DFT results

[DFT-r2SCAN] YAuAl in Pnma: rms displacement along one axis at 298 K (Y) = 0.084 Å, rms displacement along one axis at 298 K (Au) = 0.082 Å, rms displacement along one axis at 298 K (Al) = 0.090 Å
[DFT-r2SCAN] Si3Tc5 in I4/mcm: rms displacement along one axis at 298 K (Tc) = 0.064 Å, rms displacement along one axis at 298 K (Si) = 0.073 Å